Calculated properties

Crystal; Space group; System; Theory; Remark; Result
NaNb3Te4O16; P21/m; -; r2SCAN; -; "minimum Te–O interatomic distance 1.82 Å; minimum Nb–O interatomic distance 1.85 Å; minimum Na–O interatomic distance 2.48 Å"
TiPdZn; P63/mmc, hexagonal; -; r2SCAN; -; "absorptive part of the interband relative permittivity at 3 eV 9.7; absorptive part of the interband relative permittivity at 5 eV 8.2"
spherocobaltite (cobalt(II) carbonate); -; -; revPBE+D3; D3 may have made this false; "elastic stiffness coefficient c33 146 GPa; elastic stiffness coefficient c44 48.6 GPa; elastic stiffness coefficient c66 64.8 GPa"
NaMnSeS; Pmmn; -; r2SCAN; -; "hole effective mass along b 0.27 mₑ; a-axis hole mass mh,a 1.1 mₑ; mh* (∥ c) 5.2 mₑ"
C2H3CuN4; P21/c, monoclinic; n-type conduction; HSE06+SOC; -; "S at carrier concentration 1e+18 cm⁻³ and T = 300 K -599 uV/K; S at carrier concentration 1e+19 cm⁻³ and T = 300 K -401 uV/K; S at carrier concentration 1e+20 cm⁻³ and T = 300 K -211 uV/K; S at carrier concentration 1e+21 cm⁻³ and T = 300 K -57 uV/K"
ordered chalcopyrite zinc tin phosphide; -; paired Sn-on-Zn and Zn-on-Sn antisites, charge: 0; r2SCAN; -; E_f (close antisite pair) 0.81 eV
Li2CoMn7Fe2W4O24; P1, triclinic; -; r2SCAN+U; -; mass density 6.35 g/cc
α-gallium(III) nitride; -; Ca_Ga-Li_i complex; HSE06; -; "total magnetic moment in charge state +1 1 μ_B; total magnetic moment in charge state 0 0 μ_B"